Q: What does r²SCAN+U give for rhombohedral Fr2RbVF6 (R-3m)?
A: The other spins edge below the valence band top is 3.54 eV and the other spins edge above the conduction band bottom is 1.22 eV.

Q: What does r²SCAN+rVV10 give for monoclinic Gd(C2O4)Cl·3H2O (P21/c)?
A: The other spins edge below the valence band top is 0.01 eV and the other spins edge above the conduction band bottom is 0.03 eV.

Q: What does r²SCAN+U give for orthorhombic ZnCrO(AsO4) (Pnma)?
A: The other spins edge below the valence band top is 1.13 eV and the other spins edge above the conduction band bottom is 0.30 eV.

Q: What does r²SCAN+U give for CsInNpCl6 (P312)?
A: The other spins edge below the valence band top is 0.11 eV and the other spins edge above the conduction band bottom is 0.68 eV.

Task: estimate the r²SCAN+rVV10 result for monoclinic Na3Ce2NpTe6 (C2/m).
Answer: other spins edge below the valence band top 0.88 eV and other spins edge above the conduction band bottom 0.29 eV

Q: What does r²SCAN+U give for trigonal KTlUI6 (P-31c)?
A: The other spins edge below the valence band top is 0.23 eV and the other spins edge above the conduction band bottom is 1.15 eV.

Task: estimate the r²SCAN+U result for monoclinic MnSn2F6 (C2/c).
Answer: other spins edge below the valence band top 0.10 eV and other spins edge above the conduction band bottom 0.17 eV

Q: What does r²SCAN+U give for hexagonal Ce2I3Cl3 (P-6)?
A: The other spins edge below the valence band top is 0.37 eV and the other spins edge above the conduction band bottom is 0.82 eV.

Task: estimate the DFT-r2SCAN result for trigonal KCuHgF6 (P312).
Answer: other spins edge below the valence band top 0.07 eV and other spins edge above the conduction band bottom 1.97 eV

Q: What does r²SCAN+U give for trigonal NaMgFeF6 (P321)?
A: The other spins edge below the valence band top is 0.83 eV and the other spins edge above the conduction band bottom is 3.26 eV.

Q: What does r²SCAN+U give for CsCeF4 (Pnma)?
A: The other spins edge below the valence band top is 3.94 eV and the other spins edge above the conduction band bottom is 0.88 eV.

Q: What does r²SCAN+rVV10 give for triclinic C28H22CuN8O6 (P-1)?
A: The other spins edge below the valence band top is 0.07 eV and the other spins edge above the conduction band bottom is 1.23 eV.